Simulation summary

trigonal Ga8N5P3 (#156)
functional: PBE+D3(BJ)
volume of the unit cell: 263.2 Å³
number of atoms in the cell: 16

GeSi5 (P3m1)
functional: DFT (PBE)
unit cell volume (6 atoms): 125.6 Å³